DFT-r2SCAN gives orthorhombic AsCoNb(001) (Pnma, orthorhombic) (Co termination above As) a work function of 4.2 eV.
r2SCAN+U gives trigonal Cs₃F₉Ni₂Tl (P3̄m1, trigonal) a conduction-band effective mass of 0.77 m0.
r2SCAN+U predicts that trigonal CrCs₂N₅O₁₅ (P3₂21, trigonal) has a calculated VBM–CBM gap of 3.3 eV.
DFT-r2SCAN predicts that rhombohedral AsC₃Th₄ (R3̄m, rhombohedral) has a magnetization M of 0.0 μ_B/atom.
DFT-r2SCAN predicts that NiCuZnGa (P4mm) has a reflectivity (450 nm) of 44 %, a reflectivity (550 nm) of 43 %, a reflectivity (633 nm) of 56 % and a reflectivity (650 nm) of 60 %.
DFT-r2SCAN predicts that orthorhombic AlAu₂Sr (Pnma, orthorhombic) has a color coordinate L* of 83, an a* (CIELAB colour) of 0.00, a yellowness (b*) of 3 and a chroma in the CIE L*a*b* colour space of 3.
DFT-r2SCAN predicts that orthorhombic La₃ScSi₂ (Immm, orthorhombic) has an interband imaginary permittivity ε″ at 3 eV of 13 and an interband imaginary permittivity ε″ at 5 eV of 6.5.
r2SCAN+rVV10 shifted to the HSE06 gap predicts that triclinic C₈H₂₂Al₂F₂N₂O₈P₂ (P1̄, triclinic) has a zero-frequency electronic refractive index of 1.51, an ε∞ of 2.29, a refractive index at a wavelength of 589 nm of 1.52, a double refraction at long wavelengths of 0.007, a birefringence Δn at 589 nm of 0.008 and an Abbe value of 83.
HISS gives orthorhombic Mg₄Sn₃ (Immm, orthorhombic) (at 1 GPa) a calculated VBM–CBM gap of 0.0 eV.
vdW-DF-cx gives gadolinium aluminate perovskite a m_spin(Gd) of 6.80 μB. Experimentally, it has an ordered moment of 6.1 μB (for Gd, below 0.83 of the Néel temperature, neutron diffraction).
r2SCAN+rVV10 gives Ba2LuInSe5 (Cmc21) (at 300 K) a median free path ℓ of the phonons that carry heat of 23 nm, a median heat-carrier speed of 1.6 km/s and a median phonon scattering time for heat-carrying modes of 14 ps.
r2SCAN+rVV10 predicts that triclinic C₂₂H₃₂N₆O₆ (P1̄, triclinic) has a number of 2p electrons per nitrogen atom in filled states of 3.7 and an occupied N 2p band center relative to the valence band maximum of -4.65 eV.
r2SCAN with HSE06 band edges predicts that Ca on C's site in 4H-SiC (P63mc) (site 2b at 1/3 2/3 0.44) has a (4+/3+) level relative to the valence band maximum of 0.41 eV, a (4+/3+) level's depth below the conduction band minimum of 2.73 eV, a (3+/2+) level relative to the valence band maximum of 1.06 eV, a (3+/2+) level's depth below the conduction band minimum of 2.08 eV, an acceptor ionization energy (0/-) of 2.75 eV and a (0/-) level's depth below the conduction band minimum of 0.40 eV.
r2SCAN+rVV10 gives triclinic C₁₀H₁₃NO₅ (P1̄, triclinic) an energy above hull (E_hull) of 152 meV atom⁻¹, a cohesive energy (E_coh) of 4.81 eV/atom and a ρ_calc of 1.52 g/cm³.
r2SCAN+rVV10 gives triclinic C₁₈H₂₆N₂O₁₄S₂ (P1̄, triclinic) a mh* along b of 9.9 m0.
DFT-r2SCAN predicts that hexagonal In₂Pd₆Te (P6̄2m, hexagonal) has a number of 5s electrons per tellurium atom in filled states of 1.7, an occupied Te 5s band centre relative to EF of -12.74 eV, a number of 5p electrons per tellurium atom in filled states of 3.9 and an occupied Te 5p band centre relative to EF of -5.20 eV.